- Bi2CuO4 (I4/mmm): r²SCAN+U ⟨V_Bader⟩(Bi) 17.0 Å3, ⟨V_Bader⟩(Cu) 11.8 Å3, ⟨V_Bader⟩(O) 12.6 Å3
- cubic Y₆Mg₂₃Zn (Fm3̄m): DFT (r2SCAN) Fermi-level DOS projected onto Y 4d orbitals (per eV per Y atom) 1.63, Fermi-level DOS projected onto Zn 3d orbitals (per eV per Zn atom) 0.019
- monoclinic HgCd₂Te₃ (Cm), on the lattice of HgZn2Te3: DFT (LDA) theoretical minimum direct energy gap 0.409 eV
- orthorhombic K₂FeSe₂ (Ibam): r²SCAN+rVV10 shifted to the HSE06 gap optical absorption edge at 10 μm⁻¹ (direct transitions only) 1.91 eV, ideal solar cell efficiency for a 0.5 μm thick absorber with direct absorption only 23.0 %